First-principles data

MoAl2 (I4/mmm) by PBEsol (remark: without LO-TO splitting) -> highest optical phonon frequency at Γ 316 cm-1
Ba₂ZnO₃ (C2/c), Zn vacancy by r2SCAN with HSE06 band edges (remark: further charges may be stable) -> N_unpaired (q = +1) 1, N_unpaired (q = -1) 1, N_unpaired (q = -2) 0.00